We ran r²SCAN+rVV10 on triclinic C10H10FNO3S in P-1, No. 2 and found that its electron effective mass along the b axis is 5.4 m_0, its electron effective mass at 8° from [10−1] is 25 m_0 and its electron effective mass at 13° from [101] is 43 m_0.

We ran DFT (r2SCAN) on tetragonal In4AuNi in P4/mmm, No. 123 and found that its minimum optical phonon frequency ω_min at the Γ point (imaginary modes negative) is 74.67 1/cm.

When rhombohedral Ta5TiC3 in R3, No. 146 is calculated with DFT (PBEsol), the ΔE_f is -0.67 eV/atom.

We ran DFT (r2SCAN) on Sr2Pt3AlGe4 in P-4m2 and found that its ΔE_f is -0.78 eV/atom.

When Ba3CuNb2O9 in C2/m is calculated with hybrid DFT (HSE06), the theoretical electronic band gap is 3.51 eV.

We ran hybrid DFT (HSE06) on Ta incorporated on the Al site in amorphous Al2O3 (averaged over sites) (remark: this method missed its lab check; a learned potential made the glass) and found that its vertical charge transition level above the VBM, charge -1 to 0 is 3.38 eV and its energy separation from the vertical -1 → 0 level up to the conduction band edge is 2.09 eV.

We ran r²SCAN+rVV10 with HSE06 band edges on gallium arsenide (110) on yttrium tantalate (001) and found that its valence band offset (GaAs relative to YTaO4) is 4.10 eV and its conduction band offset (GaAs relative to YTaO4) is -0.227 eV.

We ran DFT (r2SCAN) on trigonal Ta3HfC4 in P-3m1, No. 164 and found that its volumetric mass density is 14.02 g cm⁻³, its cohesive energy per atom is 8.35 eV/atom and its N(E_F) is 0.382 per eV per atom.

We ran DFT (LDA) on monoclinic PbIn2HgCl4 in C2/m, No. 12 and found that its ΔE_f is -0.94 eV/atom.

When the (010) facet of orthorhombic Tb3GeSe2 in Immm, No. 71 is calculated with DFT (r2SCAN), the molecular N2 adsorption energy (DFT, r2SCAN) is -0.44 eV.

We ran r²SCAN + spin-orbit coupling on trigonal BiCrP2O8 in P-3m1, No. 164 and found that its Cr orbital moment for magnetization along the a axis is -0.034 μ_B.

When orthorhombic ZnPdRhSr2 in Imm2, No. 44 is calculated with DFT (r2SCAN), the EFG tensor eigenvalue V_zz for Sr is 5.22 ×10²¹ V/m², the (V_xx − V_yy)/V_zz at the Sr site is 0.98, the magnitude of the Sr quadrupole coupling constant is 38.5 MHz, the frequency of the uppermost Sr NQR line is 5.88 MHz, the EFG tensor eigenvalue V_zz for Rh is -9.73 ×10²¹ V/m² and the (V_xx − V_yy)/V_zz at the Rh site is 0.63.